DFT results

DFT-r2SCAN run on MnAl7Ti8N16 (P-1) finished: volume of the unit cell = 289.3 Å³, number of atoms in the cell = 32
r2SCAN+SOC run on HfNbC2 (P-6m2) finished: volume of the conventional unit cell = 55.49 Å³, number of atoms in the cell = 4, volume per atom = 13.87 Å³
r2SCAN+rVV10 run on Ga2AmCl8 (P2/c) finished: unit cell volume (Z = 2) = 592.5 Å³
r2SCAN+rVV10 run on TaFe2In (Fm-3m) finished: volume of the unit cell (Z = 4) = 222.2 Å³
r2SCAN+D3(BJ) run on ZnGa2S4 (R-3m) finished: volume of the conventional unit cell (hexagonal axes) = 421.8 Å³, number of formula units Z = 3
optB86b-vdW run on RbAuI2 (P63/mmc) finished: unit cell volume = 465.5 Å³, number of formula units Z = 2
rMS-RPBEl run on TaNbAsO7F (Amm2) finished: volume of the unit cell = 254.3 Å³, number of formula units Z = 2
DFT (LDA) run on Zn3Bi2 (Pn-3m) finished: unit cell volume (Z = 2) = 260.9 Å³
MS-PBEl run on CaOsCoC2 (I-4m2) finished: cell volume V (Z = 2) = 131.9 Å³
DFT-r2SCAN run on Sc2VON2 (Immm) finished: unit cell volume (Z = 2) = 127.4 Å³
r2SCAN+rVV10 run on LiSbF4 (P213) finished: volume of the unit cell (Z = 4) = 313.0 Å³
rigid-ion Morse (force field) run on GeSiO4 (I41md) finished: unit-cell volume = 213.4 Å³, number of formula units Z = 4
r2SCAN+rVV10 run on W5N6 (P63/mcm) finished: unit-cell volume = 229.9 Å³, number of atoms in the cell = 22
r2SCAN+SOC run on Zn3Te2Se (Immm) finished: cell volume = 264.2 Å³, number of formula units Z = 2, volume per atom = 22.01 Å³
r2SCAN+rVV10 run on MnSn2Te2I2 (R-3m) finished: unit cell volume (hexagonal axes) = 694.7 Å³, number of atoms in the cell = 21
DFT-r2SCAN run on Mg4CdTe5 (P3m1) finished: unit cell volume = 680.9 Å³, number of formula units Z = 2
PET-MAD-S 1.6 (machine-learned potential) run on LuMn4Al8 (I4/mmm) finished: cell volume (Z = 2) = 366.1 Å³
DFT-r2SCAN run on Pb3V2O8 (R-3m) finished: cell volume (hexagonal axes, 39 atoms) = 566.3 Å³, volume per atom = 14.52 Å³
DFT-r2SCAN run on Fe13Ga3 (Pm-3m) finished: cell volume V = 192.6 Å³, number of atoms in the cell = 16
DFT-PBEsol run on AgCu2AsSe4 (Fmm2) finished: unit-cell volume (32 atoms) = 713.0 Å³
DFT-PBE run on Rh4V4Si6Ge (I4/mmm) finished: unit cell volume (60 atoms) = 829.8 Å³
PET-OMat-S (machine-learned potential) run on Sr2VSbO6 (P4/mmm) finished: unit cell volume = 131.1 Å³, number of formula units Z = 1, volume per atom = 13.11 Å³
DFT-r2SCAN run on Zr4RhCd (P4/mmm) finished: unit-cell volume (Z = 1) = 125.7 Å³
PET-OMAD-S (machine-learned potential) run on HfZr2 (Cmcm) finished: unit-cell volume (12 atoms) = 266.6 Å³